DFT results

r²SCANh run on Sr2TeS (space group R-3m) finished: volume of the unit cell (hexagonal axes) = 387.5 Å³, number of formula units Z = 3
PET-OMat-S (machine-learned potential) run on Ru4FeGa5 (space group P4/mmm) finished: conventional cell volume = 137.2 Å³, number of atoms in the cell = 10, volume per atom = 13.72 Å³
PBEsol run on monoclinic HgSn3SbAs (space group P21/m) finished: cell volume V = 313.4 Å³, number of formula units Z = 2
AM05 run on tetragonal Fr2CuCl5 (space group P4/mmm) finished: unit cell volume = 277.3 Å³, number of formula units Z = 1
r²SCAN run on orthorhombic Gd2Tl3Sn3 (space group Pmmm) finished: volume of the conventional unit cell = 212.4 Å³, number of formula units Z = 1, volume per atom = 26.55 Å³
PBEsol run on tetragonal TiNbRu2 (space group P4/mmm) finished: unit-cell volume = 58.94 Å³, number of formula units Z = 1
r²SCAN run on rhombohedral Sr3In4O9 (space group R32) finished: conventional cell volume (hexagonal axes, Z = 3) = 708.3 Å³, volume per atom = 14.76 Å³
PBEsol run on rhombohedral InAl3PSb3 (space group R3m) finished: cell volume (hexagonal axes) = 675.6 Å³, number of formula units Z = 3, volume per atom = 28.15 Å³
SevenNet-0 (machine-learned potential) run on cubic NaNiF3 (space group Pm-3m) finished: unit cell volume (Z = 1) = 63.86 Å³
PET-MAD-S 1.6+D3(BJ) (machine-learned potential) run on LaSeAt (space group R-3m) finished: unit cell volume (hexagonal axes, 18 atoms) = 693.4 Å³, volume per atom = 38.52 Å³
PET-OMat-S (machine-learned potential) run on In2O3 (space group C2/m) finished: unit-cell volume (Z = 4) = 275.7 Å³
rev-vdW-DF2 run on orthorhombic ordered W0.25Mo0.75Te2 (space group Imm2) finished: volume of the conventional unit cell = 608.9 Å³, number of atoms in the cell = 24
r²SCAN+SOC run on Cs2ZnSiTe4 (space group I-42m) finished: volume of the conventional unit cell = 600.1 Å³, number of atoms in the cell = 16
LDA run on orthorhombic TaMoSi2 (space group Pmm2) finished: cell volume V (Z = 1) = 59.37 Å³, volume per atom = 14.84 Å³
r²SCAN run on Rh5SnAs (space group P4/mmm) finished: unit cell volume = 107.0 Å³, number of formula units Z = 1
r²SCAN run on orthorhombic Y3Fe2Ge7 (space group Cmmm) finished: cell volume = 445.2 Å³, number of formula units Z = 2, volume per atom = 18.55 Å³